Simulation summary

Crystal & Symmetry & Theory & Result \\
\hline
NiV$_{2}$ & Fm-3m & SevenNet-l3i5 (machine-learned potential) & volume of the unit cell (Z = 4) 170.7 Å³ \\
O$_{4}$PtSr$_{2}$ & Cmmm & HSE06 & unit cell volume 234.4 Å³; number of formula units Z 2 \\
K3YIr2O9 & P63/mmc & r2SCAN & cell volume V 831.6 Å³; number of atoms in the cell 60 \\
C$_{2}$KO$_{6}$Y & C2/c & r2SCAN & unit cell volume (40 atoms) 520.0 Å³; volume per atom 13.00 Å³ \\
C2N2SBr2 & P21/m & r2SCAN+D4 & cell volume V 303.8 Å³; number of atoms in the cell 14 \\
Au$_{7}$Ca$_{4}$Ni & Pm & r2SCAN & cell volume (Z = 1) 259.9 Å³; volume per atom 21.66 Å³ \\
FO$_{2}$SnY & P4/nmm & r2SCAN & cell volume V (10 atoms) 152.4 Å³; volume per atom 15.24 Å³ \\
AlIn$_{3}$O$_{6}$ & R3 & SevenNet-0 (machine-learned potential) & unit-cell volume (hexagonal axes) 360.3 Å³; number of atoms in the cell 30; volume per atom 12.01 Å³ \\